Calculated properties

Ca3Y5Se8 (R-3m) / r2SCAN / E_f -2.1 eV per atom
CuScTe2 (R3m), at 300 K / r²SCAN+rVV10 / third- to second-order force ratio F3/F2 in percent at classical thermal displacements 22 / four-phonon percentage of the total scattering rate of heat-carrying phonons 10 / percentage of lattice thermal conductivity from wave-like tunnelling 1